Simulation summary

Task: estimate the r²SCAN+U result for SrVP2O8 (P-1).
Answer: mean electron effective mass 45.00 electron masses

Q: What does HSE03 give for Na2AuAsS4 (Pmn21) (at the lattice parameters of AgNa2AsS4)?
A: The calculated smallest direct gap is 1.770 eV.